First-principles data

Task: estimate the r²SCAN result for BaTi$_{15}$C$_{12}$O$_6$ (C2/m, #12).
Answer: bulk modulus B$_0$ 162 GPa

Task: estimate the r²SCAN+rVV10 result for Bi$_2$In$_3$S$_7$ (Cmc2$_1$, #36).
Answer: bulk modulus B$_0$ 60 GPa

Q: What does r²SCAN+U give for Mn3FeO8 (P63mc)?
A: The bulk modulus B$_0$ is 138 GPa.

Task: estimate the r²SCAN+U result for MgRh$_2$Ge$_2$O$_8$ (Imm2, #44).
Answer: bulk modulus B$_0$ 153 GPa

Task: estimate the SevenNet-0 (machine-learned potential) result for SrBa$_3$S$_4$ (R$\bar{3}$m, #166).
Answer: bulk modulus B$_0$ 42 GPa

Q: What does r²SCAN give for α-HgCrO$_4$?
A: The bulk modulus B$_0$ is 28 GPa.

Task: estimate the r²SCAN result for Ca$_9$Mn$_2$N$_8$ (Cm, #8).
Answer: bulk modulus B$_0$ 62 GPa

Task: estimate the r²SCAN result for BiSnSbO6 (P312).
Answer: bulk modulus B$_0$ 146 GPa

Task: estimate the r²SCAN result for Zr2Pd3 (I4/mmm).
Answer: bulk modulus B$_0$ 157 GPa

Q: What does GGA-PBEsol give for CoAg$_2$Sn$_4$ (C2/m, #12) (lattice fixed to that of PdAg$_2$Sn$_4$)?
A: The bulk modulus B$_0$ is 61 GPa.

Q: What does r²SCAN give for Pb$_2$Bi$_2$O$_7$ (Cc, #9)?
A: The bulk modulus B$_0$ is 86 GPa.

Task: estimate the vdW-DF-cx result for infinite-layer LaNiO$_2$.
Answer: bulk modulus B$_0$ 163 GPa

Q: What does r²SCAN give for AgCo4GaSe8 (F-43m)?
A: The bulk modulus B$_0$ is 92 GPa.

Q: What does GGA-PBEsol give for Mg$_2$LuAg (F$\bar{4}$3m, #216)?
A: The bulk modulus B$_0$ is 59 GPa.

Task: estimate the PET-OMat-S (machine-learned potential) result for Zr$_3$PdAl$_3$Si$_2$ (P$\bar{6}$2m, #189).
Answer: bulk modulus B$_0$ 131 GPa

Task: estimate the GGA-PBEsol result for LiYbCu$_2$P$_2$ (P$\bar{3}$m1, #164).
Answer: bulk modulus B$_0$ 98 GPa

Task: estimate the r²SCAN result for Ag$_2$HgGeSe$_4$ (I$\bar{4}$2m, #121).
Answer: bulk modulus B$_0$ 49 GPa

Task: estimate the GGA-PBEsol result for NbIr5Ga4 (P4/mmm).
Answer: bulk modulus B$_0$ 254 GPa

Q: What does MACE-MPA-0+D3(BJ) (machine-learned potential) give for Au$_2$SiS$_3$ (Cmc2$_1$, #36) (remark: doubtful: it relaxed to a cell whose proportions differ from the given one's by over 8%)?
A: The bulk modulus B$_0$ is 43 GPa.

Q: What does r²SCAN give for Sc$_3$CoBi (P2$_1$/m, #11)?
A: The bulk modulus B$_0$ is 64 GPa.

Q: What does r²SCAN+rVV10 give for RbCeSe$_2$ (R$\bar{3}$m, #166)?
A: The bulk modulus B$_0$ is 37 GPa.

Q: What does r²SCAN give for YHf$_2$Sn (Cmcm, #63)?
A: The bulk modulus B$_0$ is 85 GPa.

Q: What does PET-OMat-S (machine-learned potential) give for Sc$_6$ZnTe$_2$ (P$\bar{6}$2m, #189)?
A: The bulk modulus B$_0$ is 69 GPa.

Q: What does r²SCAN give for Y$_2$Pt$_4$AgGa$_3$ (P$\bar{4}$m2, #115)?
A: The bulk modulus B$_0$ is 136 GPa.